Calculated properties

ZrSn3Se8 in P-3m1 by rev-vdW-DF2 => conventional cell volume 320.6 Å³, number of atoms in the cell 12, volume per atom 26.72 Å³
Be2IBr3 in Cm by PBE+D3(BJ) => conventional cell volume 343.0 Å³, number of formula units Z 2, volume per atom 28.58 Å³
monoclinic KYbW2O8 by GGA-PBE => conventional cell volume 651.8 Å³, number of formula units Z 4
PdTe in R3m by r²SCAN => conventional cell volume (hexagonal axes) 409.1 Å³, number of formula units Z 9